DFT results

formula  symmetry  system  method  remark  result
fergusonite LuNbO4  -  nitrogen-for-oxygen substitution, Wyckoff site 8f, x = 0.25, y = 0.03, z = 0.79  r2SCAN with HSE06 band edges  -  free-to-bound emission linewidth at 300 K (electron capture in charge state 0) 0.66 eV
m-HfO2  -  scandium-for-hafnium substitution  r2SCAN with HSE06 band edges  -  free-to-bound emission linewidth at 300 K (electron capture in charge state 0) 0.63 eV
Ba2In2O5  Ima2  K on Ba's site  r2SCAN with HSE06 band edges  further charges may be stable  free-to-bound emission linewidth at 300 K (electron capture in charge state 0) 0.51 eV
cristobalite-like GeSe2  I-42d  vacant selenium site  r2SCAN+rVV10 with HSE06 band edges  -  full width at half maximum of the emission band at 300 K for hole capture at charge -1 0.32 eV
RbNa2BO3  Pmmn  vacant rubidium site  r2SCAN with HSE06 band edges  further charges may be stable  free-to-bound emission linewidth at 300 K (electron capture in charge state 0) 0.65 eV
Sc2O2S  P63/mmc  N on S's site  r2SCAN with HSE06 band edges  -  free-to-bound emission linewidth at 300 K (electron capture in charge state 0) 0.57 eV
Tb3CuSiSe7  P63  cobalt-for-copper substitution  r2SCAN with HSE06 band edges  -  free-to-bound emission linewidth at 300 K (electron capture in charge state +1) 0.30 eV
RbBaScSi3O9  P21/c  vacant barium site  r2SCAN with HSE06 band edges  further charges may be stable  free-to-bound emission linewidth at 300 K (electron capture in charge state -1) 0.80 eV
Ga4As3P  P-43m  P vacancy  r2SCAN with HSE06 band edges  further charges may be stable  full width at half maximum of the emission band at 300 K for hole capture at charge 0 0.37 eV
Ca3Ge2As4  P21/c  Ge vacancy, site 4e at 0.21 0.63 0.03  r2SCAN with HSE06 band edges  further charges may be stable  free-to-bound emission linewidth at 300 K (electron capture in charge state -2) 0.26 eV
α-Si3N4  -  strontium-for-silicon substitution, Wyckoff 6c, x = 0.08, y = 0.51, z = 0  r2SCAN with HSE06 band edges  -  free-to-bound emission linewidth at 300 K (electron capture in charge state -1) 0.68 eV
α-CaF2  -  calcium self-interstitial  HSE06  -  full width at half maximum of the emission band at 300 K for hole capture at charge +1 0.67 eV